First-principles data

TiSb₂ (I4/mmm) was studied in HSE06, where its density of states within about 0.2 eV of the Fermi level equals 0.490 states/eV per atom and its mean Fermi velocity equals 6.398 10⁵ m/s. Within r²SCAN, Ce3Co2Zn2 (C2/m) (at 9 GPa) is found to have a density of states within about 0.2 eV of the Fermi level of 1.280 states/eV per atom. Within v2-sregTM, LaTi2BiO6 (I4mm) is found to have a density of states within about 0.2 eV of the Fermi level of 0.440 states/eV per atom, a spin polarisation near the Fermi level of 44.76 % and a largest spin moment on one atom of 0.443 μB. Within PBEsol, GaIn₂La₃ (P3̄m1) ((112̄0) in-plane biaxial strain of +0.8%) is found to have a density of states within about 0.2 eV of the Fermi level of 0.605 states/eV per atom, an energy relative to the unstrained cell of 1.248 meV/atom and a mean in-plane stress, positive in tension of 0.874 GPa. FeCo2Pb (Fm-3m) (on the lattice of FeCo2Ga) was studied in r2SCAN+SOC, where its density of states within about 0.2 eV of the Fermi level equals 0.677 states/eV per atom, its largest spin moment on one atom equals 3.020 μB and its largest orbital moment on one atom, in size equals 0.053 μB. Within LDA, ScHfSn (P4/nmm) is found to have a density of states within about 0.2 eV of the Fermi level of 0.700 states/eV per atom. Within r²SCAN, an AlPt₂Y₃Mg₃(101̄0) slab (P6̄2m) (6.4 Å thick film) (remark: doubtful) is found to have a density of states within about 0.2 eV of the Fermi level of 0.681 states/eV per atom. Within MS0, RuRh2Pt (I-4m2) is found to have a density of states within about 0.2 eV of the Fermi level of 1.087 states/eV per atom and a mean Fermi velocity of 4.736 10⁵ m/s. Within rVV10, a sheet of HfSTe (P3m1) (layer count 2) is found to have a density of states within about 0.2 eV of the Fermi level of 0.245 states/eV per atom. Within LDA, a (001) film of In₂Hf (film thickness ~13 Å) is found to have a density of states within about 0.2 eV of the Fermi level of 0.436 states/eV per atom. Within HSE12s, VW₃CN (Imm2) ((010) in-plane biaxial strain of +3%) is found to have a density of states within about 0.2 eV of the Fermi level of 0.257 states/eV per atom, an energy relative to the unstrained cell of 48.48 meV/atom and a mean in-plane stress, positive in tension of 20.96 GPa. Within HISS+SOC, an AuNb₂(100) slab (P4/nmm) (6.7 Å thick film) is found to have a density of states within about 0.2 eV of the Fermi level of 0.607 states/eV per atom. PdBaSiGe₂ (I4mm) ((100) in-plane biaxial strain of +1%) was studied in r2SCAN+SOC, where its density of states within about 0.2 eV of the Fermi level equals 0.379 states/eV per atom, its energy relative to the unstrained cell equals 1.593 meV/atom and its mean in-plane stress, positive in tension equals 1.186 GPa. CsCl-type ZnLu (biaxially strained by -2.4% in the (001) plane, cell otherwise fixed) was studied in rev-vdW-DF2, where its density of states within about 0.2 eV of the Fermi level equals 0.894 states/eV per atom, its mean Fermi velocity equals 3.691 10⁵ m/s, its energy relative to the unstrained cell equals 11.47 meV/atom and its mean in-plane stress, positive in tension equals -4.055 GPa. Pt₃ZnY₂ (R3̄m) (lattice fixed to that of Y₂ZnNi₃) was studied in PBEsol, where its density of states within about 0.2 eV of the Fermi level equals 0.477 states/eV per atom. Within HSEsol, a CuAuYSi₂(100) slab (I4̄m2) (6.1 Å thick film) (remark: doubtful) is found to have a density of states within about 0.2 eV of the Fermi level of 0.353 states/eV per atom. HgAgCa₂As₂ (P6̄m2) (lattice fixed to that of Ca₂AgAuAs₂) was studied in LDA, where its density of states within about 0.2 eV of the Fermi level equals 0.507 states/eV per atom. Within TM, PdNb₃ (Pm3̄n) is found to have a density of states within about 0.2 eV of the Fermi level of 1.184 states/eV per atom. CoAuMnGe (F4̄3m) (lattice fixed to that of MnRhCoGe) was studied in PBEsol, where its density of states within about 0.2 eV of the Fermi level equals 0.800 states/eV per atom, its mean Fermi velocity equals 3.517 10⁵ m/s, its spin polarisation near the Fermi level equals -37.09 % and its largest spin moment on one atom equals 3.258 μB. Pt₄MoHf (Pmmm) was studied in PBEsol, where its density of states within about 0.2 eV of the Fermi level equals 0.565 states/eV per atom. TaMoN (P4/nmm) was studied in rev-vdW-DF2, where its density of states within about 0.2 eV of the Fermi level equals 0.262 states/eV per atom. Within HSE06, AlZnY₄ (P4/mmm) is found to have a density of states within about 0.2 eV of the Fermi level of 0.795 states/eV per atom. Within r²SCAN, CuCo₂Hf₄ (R3̄m) is found to have a density of states within about 0.2 eV of the Fermi level of 0.889 states/eV per atom. Within PBEsol, AuSc₃Y₃Si₂ (P6̄2m) is found to have a density of states within about 0.2 eV of the Fermi level of 1.672 states/eV per atom, a shear modulus (Hill average) of 31.12 GPa, a Young's modulus (Hill average) of 82.67 GPa, an elastic constant C11 of 111.6 GPa, an elastic constant C12 of 67.68 GPa and an elastic constant C13 of 66.33 GPa.